ilmenite-type magnesium metastannate, missing tin atom (v_Sn) / HSE06 / transition level ε(-4/-3) measured from the VBM: 3.45 eV / transition level ε(-4/-3) measured down from the CBM: 1.07 eV
beta-gallium(III) oxide [C2/m], iron–lithium complex (Fe_Ga–Li_Ga) / PBE0 / transition level ε(+1/+2) measured from the VBM: 0.77 eV / transition level ε(0/+1) measured from the VBM: 1.48 eV / transition level ε(-1/0) measured from the VBM: 1.69 eV / transition level ε(-2/-1) measured from the VBM: 2.17 eV
SrAs [P-62m], Se on As's site, site 4h at 1/3 2/3 0.21 / r2SCAN+rVV10 with HSE06 band edges (remark: further charges may be stable) / transition level ε(-1/0) measured from the VBM: 0.23 eV / transition level ε(-1/0) measured down from the CBM: 0.43 eV
magnesium platinum oxide MgPt3O6 [Cmmm], hydrogen at an interstitial site (H_i) / r2SCAN with HSE06 band edges / transition level ε(0/+1) measured from the VBM: 1.20 eV / transition level ε(0/+1) measured down from the CBM: 0.13 eV
Hf3Ni4Bi4 intermetallic [I-42m], tellurium substituting for bismuth (Te_Bi), crystallographic site 4c, frac. coords. [0, 0.5, 0] / HSE06 (remark: further charges may be stable) / transition level ε(0/+1) measured from the VBM: 0.56 eV / transition level ε(0/+1) measured down from the CBM: 0.00 eV
ordered MoSe0.5S1.5 [P3m1], hydrogen at an interstitial site (H_i) / DD-RSH-CAM / transition level ε(0/+1) measured from the VBM: 1.13 eV / transition level ε(0/+1) measured down from the CBM: 0.07 eV
La3Au3Bi4 intermetallic [I-43d], missing lanthanum atom (v_La) / r2SCAN+rVV10 with HSE06 band edges / transition level ε(-1/0) measured from the VBM: 0.15 eV / transition level ε(-1/0) measured down from the CBM: 0.62 eV / transition level ε(-2/-1) measured from the VBM: 0.31 eV / transition level ε(-2/-1) measured down from the CBM: 0.46 eV / transition level ε(-3/-2) measured from the VBM: 0.31 eV / transition level ε(-3/-2) measured down from the CBM: 0.46 eV
sinoite (disilicon dinitride oxide), manganese substituting for silicon (Mn_Si) / r2SCAN with HSE06 band edges (remark: further charges may be stable) / transition level ε(0/+1) measured from the VBM: 1.56 eV / transition level ε(0/+1) measured down from the CBM: 5.04 eV / transition level ε(-1/0) measured from the VBM: 2.66 eV / transition level ε(-1/0) measured down from the CBM: 3.95 eV / transition level ε(-2/-1) measured from the VBM: 4.15 eV / transition level ε(-2/-1) measured down from the CBM: 2.46 eV